We ran PET-MAD-S 1.6 (machine-learned potential) on niobium phosphide (NbP) (I41md) and found that its cell volume is 127.9 Å³ and its number of atoms in the cell is 8.
We ran MACE-MPA-0 (machine-learned potential) on rock-salt ScAs (Fm-3m) and found that its cell volume is 165.6 Å³, its number of atoms in the cell is 8 and its volume per atom is 20.70 Å³.
We ran PBE on Nd2Ni7Si4 (Pmn21) and found that its cell volume is 375.7 Å³ and its number of atoms in the cell is 26.
When MgCdPb4S2Se4 (Cm) is calculated with r²SCAN, the cell volume (24 atoms) is 670.8 Å³.